Compound  Space group  System  Functional  Result
SrNi3  Pmmn  -  r2SCAN  main component V_zz of the EFG tensor at Sr -8.95 ×10²¹ V/m²; electric field gradient asymmetry η at the strontium nucleus 0.25; abs(C_Q) for Sr 66.0 MHz; frequency of the uppermost Sr NQR line 10.9 MHz
C4H11BBrF4N  P21/m  -  r2SCAN+rVV10  average Bader volume of C 8.9 Å^3; average Bader volume of H 5.4 Å^3; average Bader volume of B 1.0 Å^3; average Bader volume of N 7.3 Å^3; average Bader volume of Br 32.4 Å^3; average Bader volume of F 15.3 Å^3
LiNbO3-type LiTaO3  -  under uniaxial strain of -1% in the [1-100] direction  PBEsol  conduction-band effective mass 0.95 m0
Ti8C5  R-3m, rhombohedral  (01-12) surface plane  RPA, on RPBE's structures  RPA adsorption energy of CO -3.85 eV
low quartz (SiO2)  -  aluminum-aluminum pair (Al_Si–Al_Si)  HSE06  binding energy of the complex (Al_Si′ + Al_Si^× → (Al_Si-Al_Si)′, energy cost of separating the pair) 0.70 eV; binding energy of the complex (Al_Si′ + Al_Si′ → (Al_Si-Al_Si)′′, energy cost of separating the pair) -1.37 eV
Cu3Ga2P4  Amm2, orthorhombic  -  r2SCAN+rVV10  calculated bandgap energy 0.00 eV
Ga2SbP  I-42d, tetragonal  p-type carriers  HSE06 + spin-orbit coupling  thermopower at 300 K for a doping level of 1e+18 cm⁻³ 392 uV/K; thermopower at 300 K for a doping level of 1e+19 cm⁻³ 217 uV/K; thermopower at 300 K for a doping level of 1e+20 cm⁻³ 100 uV/K; thermopower at 300 K for a doping level of 1e+21 cm⁻³ 37 uV/K
Pt8Zn2Si  C2/m, monoclinic  -  r2SCAN  average Bader volume of Pt 17.7 Å^3; average Bader volume of Zn 9.7 Å^3; average Bader volume of Si 6.5 Å^3